According to PBEsol+DMFT, NbW3 in Immm, no. 71 has an electronic heat capacity coefficient γ of 3.544 mJ/(mol K²). According to r²SCAN+rVV10, amorphous Ge20Se42Te38 (remark: a learned potential made the glass) has a vibrational entropy at 300 K of 5.35 k_B per atom and a zero-point energy of 23.7 meV/atom.